Calculated properties

Ba2Pd4Sb3P in No. 115; r2SCAN; electronic density of states N(E_F) with SO coupling 0.54 per eV per atom
rubidium potassium copper arsenide (RbK2Cu3As2) in No. 166; r2SCAN; average high-frequency dielectric constant 6.936; n_∞ (orientational average) 2.634